compound	symmetry	case	theory	remark	magnetization M [μB per atom]
Hf-Mn-Rh compound HfMnRh2	No. 123	-	DFT-r2SCAN	-	1.19
ScRh6Ge4 (scandium rhodium germanide)	No. 187	-	DFT-r2SCAN	-	0.00
CaFeF5 (calcium iron fluoride)	No. 14	-	r²SCAN+U	-	0.00
Ba-Ag-Ga compound Ba8Ag2Ga	No. 12	-	DFT-r2SCAN	-	0.02
MnB4	Immm	-1.2% biaxial strain in the (100) plane	v2-sregTM	-	0.12
La8Ni3CoO16 (lanthanum nickel cobalt oxide)	No. 51	-	r²SCAN+U	-	0.00
Sr4AgHgSnSb	No. 123	-	DFT-r2SCAN	-	0.00
Mg2MnSe3 (magnesium manganese selenide)	No. 44	4 GPa	MS2	-	0.83
Sc-Ru-Ga compound ScRu6Ga5	No. 65	-	DFT-r2SCAN	-	0.13
Na2MnGe2Se6	I4/mcm	-	optB88-vdW	in its own antiferromagnetic order	0.00
CuO	C2/m	-	DFT-r2SCAN	-	0.00
Cd2Sn2As3N	No. 5	-	DFT-r2SCAN	-	0.00
CrAs2Se6	No. 146	-	DFT (LDA)	doubtful: the run may have ended in a false, metastable or unconverged electronic or spin state	0.00
ScUBr6 (scandium uranium bromide)	No. 12	-	r²SCAN+rVV10	-	0.00
Pu-Zn compound PuZn2	No. 191	-	DFT-HSE06	-	1.90
Ca10As2S7	C2/m	-	DFT-r2SCAN	-	0.00
Ni-Rh-Ga compound Ni3Rh3Ga	No. 148	-	DFT-r2SCAN	-	0.53
Na6FeF8 (sodium iron fluoride)	No. 71	-	r²SCAN+U	-	0.27
Li2Cu3Ge	R-3m	-	DFT-r2SCAN	-	0.00
Ta2Cr3Si	P63/mmc	-	DFT-r2SCAN	-	0.00
K5O2Cl2	No. 12	-	r²SCAN+rVV10	-	0.11
Sr2Ir2O7	Imma	-	DFT-r2SCAN	-	0.10
NaNdSe2 (sodium neodymium selenide)	No. 166	-	MS1	-	0.75
Nb-Co-Ru-Ga compound NbCoRuGa	No. 216	-	DFT-r2SCAN	-	0.00
anatase TiO2	I41/amd	-	DFT-r2SCAN	-	0.00
Ho2Fe2Si2C	No. 12	-	r²SCAN+rVV10	4f moments left out	0.00
W3MoSe2S6	No. 194	-	r²SCAN+rVV10	-	0.00
Cr4C3O	Cmmm	-	DFT-HSE06	-	1.23
MnCrO3 (manganese chromium oxide)	No. 9	-	r²SCAN+U	the magnetic order is undecided	0.20
Ba-Y-In compound BaY2In2	No. 127	-	DFT-r2SCAN	-	0.11
Nb3Ru4Ni	I4/mmm	-	DFT-r2SCAN	-	0.07
BaNiReO6 (barium nickel rhenium oxide)	No. 5	-	r²SCAN+U	-	0.11